{"formula": "Ca2AgGa7", "sg": "P-4m2", "xc": "r2SCAN meta-GGA", "ΔE_hull [meV atom⁻¹]": 0.0, "energy of cohesion [eV per atom]": 3.11, "DOS(E_F) [per eV per atom]": 0.23, "γ_bare [mJ/(mol K²)]": 5.4, "crystal density [g/cm^3]": 5.67}